Computed values

compound & space group & method & remark & result \\
\hline
PbTiO$_{3}$ (lead titanium oxide) & R$\bar{3}$ & r2SCAN+U+rVV10 & - & magnetic moment per formula unit 0.00 μB \\
intermetallic ZrNi$_{2}$Rh & P4/mmm & r²SCAN & - & magnetic moment 0.62 μB per formula unit \\
H$_{4}$MnO$_{2}$BrCl & Cm & MS2 & another spin order may be lower & net moment per formula unit 5.00 μB \\
Pa$_{2}$AlC$_{2}$ (protactinium aluminum carbide) & P4/nmm & r²SCAN & - & magnetic moment per formula unit 0.00 μB \\